| formula | space group | functional | unit cell volume [Å³] | number of atoms in the cell |
|---|---|---|---|---|
| B$_{4}$Lu$_{2}$O$_{9}$ | C2, no. 5 | r2SCAN meta-GGA | 413.7 | 30 |